Simulation summary

r2SCAN meta-GGA run on PtCo₂ (Pnma, orthorhombic) finished: conventional cell volume (Z = 4) = 150.4 Å³, volume per atom = 12.53 Å³
r2SCAN+U run on MgFeO2 (I41/amd) finished: conventional cell volume = 315.5 Å³, number of formula units Z = 8
rev-vdW-DF2 run on HgMgSe₂ (I4̄2d, tetragonal) finished: conventional cell volume = 450.4 Å³, number of atoms in the cell = 16, volume per atom = 28.15 Å³
DFT (PBE) run on Li2EuGeS4 (I-42m) finished: conventional cell volume = 332.5 Å³, number of atoms in the cell = 16
DFT (PBEsol) run on WZrN₂ (P6̄, hexagonal) finished: conventional cell volume = 139.9 Å³, number of atoms in the cell = 12, volume per atom = 11.66 Å³
PET-OMat-S (machine-learned potential) run on Hg₅Mg₅SrBa (Pmmm, orthorhombic) finished: conventional cell volume (12 atoms) = 320.5 Å³, volume per atom = 26.71 Å³
HSE06 hybrid DFT run on CuPt₄ (I4/mmm, tetragonal) finished: conventional cell volume (Z = 2) = 145.2 Å³
MACE-MPA-0 (machine-learned potential) run on Nb₅V₂ (R3̄m, rhombohedral) finished: conventional cell volume (hexagonal axes) = 357.0 Å³, number of formula units Z = 3